Calculated properties

1. La3Cu2Zn2P4 (P-3m1): r²SCAN formation enthalpy -1.01 eV atom⁻¹
2. rhombohedral cesium rubidium manganese chloride (Cs₃Rb₃MnCl₈) (R-3m): r²SCAN+U+rVV10 manganese site moment 4.55 μB
3. tetragonal Ir-Rh-Pt compound IrRh₂Pt (I-4m2): PBEsol Debye temperature derived from elastic moduli 428.4 K
4. PbHfCl6 (P-31c): r²SCAN+rVV10 Vzz at the Cl nucleus -6.17 ×10²¹ V/m², (Vxx − Vyy)/Vzz at the Cl site 0.63, absolute value of the nuclear quadrupole coupling constant of chlorine 12.2 MHz, highest Cl NQR frequency 6.48 MHz
5. orthorhombic yttrium tungstate, holes: HSE06 (remark: The holes are so heavy that they may hop rather than move in bands, which the calculation assumes) thermopower S with 1e+18 carriers/cm³ at 900 K 854 uV/K, thermopower S with 1e+19 carriers/cm³ at 900 K 655 uV/K, thermopower S with 1e+20 carriers/cm³ at 900 K 457 uV/K, thermopower S with 1e+21 carriers/cm³ at 900 K 260 uV/K
6. Mo2As3 (C2/m): r²SCAN line resistivity at 8 nm linewidth and 300 K (square cross-section, r2SCAN with any spin-orbit coupling correction) 128.5 uOhm cm, r2SCAN Drude scattering time τ of electrons at 300 K, including any SOC correction 9.6 fs, ρph(77 K) from Ziman's formula (r2SCAN, with any SOC correction) 16.84 uOhm cm, Drude plasma energy at the r2SCAN level, with any correction for the spin-orbit interaction 2.06 eV, d ln ρe-ph/dT at T = 300 K (r2SCAN, SOC-corrected where applicable) 0.370 % per K, maximum-to-minimum directional resistivity ratio 2.68
7. monoclinic Ca₂P₂S₆ (P2₁/c), v_P center, in the growth that favours it most: r²SCAN with HSE06 band edges formation energy E_f of the defect with charge -3 for a Fermi level at the top of the valence band 10.25 eV
8. cubic Mg-Rh-Au compound Mg₂RhAu (Fm-3m): r²SCAN lightness in the CIE L*a*b* color space 76, CIELAB a* 11, CIELAB b* (+ yellow, − blue) -1, chroma in the CIE L*a*b* colour space 11
9. monoclinic magnesium zinc oxide (MgZn₃O₄) (Cm): r²SCAN density ρ 5.00 g cm⁻³, decomposition energy ΔEd (compound minus competing phases) 25 meV per atom, energy of cohesion 4.13 eV atom⁻¹
10. tetragonal lanthanum platinum germanide (LaPtGe) (I4₁md): r²SCAN one-dimensional rms displacement of La atoms at 0 K 0.039 Å, one-dimensional rms displacement of Pt atoms at 0 K 0.035 Å, one-dimensional rms displacement of Ge atoms at 0 K 0.044 Å
11. tetragonal hafnium manganese phosphide (HfMn₄P₂) (P4₂/mnm): r²SCAN max. atomic-sphere spin moment ms 2.28 μB, mean spin-splitting energy over the uppermost 1 eV of the occupied bands 0.078 eV, mean spin splitting ⟨ΔEs⟩ of the empty bands (lowest 1 eV) 0.080 eV, maximum current spin polarization 34 %, energy difference E_non-AM − EAM between the most stable non-altermagnetic and altermagnetic orders 8.4 meV per magnetic atom
12. triclinic Cr₄O₃F₉ (P1): r²SCAN+U effective mass of electrons 8.70 m₀